Calculated properties

ordered Hg0.5Cd0.5Te in P3m1, #156 was studied in r2SCAN+rVV10, where its ΔH_f equals -0.33 eV atom⁻¹.